Calculations on alpha-formamidinium tin iodide [Amm2] with r²SCAN with spin-orbit coupling yield a CBM Rashba splitting parameter calculated with r²SCAN of 1.06 eV Å, a valence-band-edge Rashba constant calculated with r²SCAN of 1.41 eV Å and a ΔE_valley (VBM, r2SCAN) of 0.000 meV.
Calculations on Hg3BrF5 [Cm] with r²SCAN with spin-orbit coupling yield a CBM Rashba splitting parameter calculated with r²SCAN of 0.14 eV Å, a r²SCAN single-axis weight of the spin polarisation at the bottom of the conduction band of 66 %, a r2SCAN overall share of conduction-band-edge spins along a single axis of 65 % and a ΔE_valley (VBM, r2SCAN) of 0.000 meV.
Calculations on hexagonal lithium zinc antimonide with r²SCAN with spin-orbit coupling yield a CBM Rashba splitting parameter calculated with r²SCAN of 0.39 eV Å, a r²SCAN single-axis weight of the spin polarisation at the bottom of the conduction band of 50 %, a r2SCAN overall share of conduction-band-edge spins along a single axis of 50 % and a ΔE_valley (VBM, r2SCAN) of 0.000 meV.
Calculations on KNaPb2O3 [C2] with r²SCAN with spin-orbit coupling yield a CBM Rashba splitting parameter calculated with r²SCAN of 1.48 eV Å, a r²SCAN single-axis weight of the spin polarisation at the bottom of the conduction band of 41 %, a r2SCAN overall share of conduction-band-edge spins along a single axis of 41 % and a ΔE_valley (VBM, r2SCAN) of 0.000 meV.